Simulation summary

Calculations on CsGdHgSe3 [Cmcm] with r²SCAN+rVV10 yield a mean Bader basin volume (Cs) of 37.5 Å³, a mean Bader basin volume (Gd) of 17.5 Å³, a mean Bader basin volume (Hg) of 24.2 Å³ and a mean Bader basin volume (Se) of 36.1 Å³.

With r²SCAN+rVV10 with HSE06 band edges, we obtain for a tin monovacancy (VSn) in BaAu2SnS4 [C222_1] a transition level above valence band (-2/-4) of 1.38 eV and a transition level below conduction band (-2/-4) of 0.10 eV.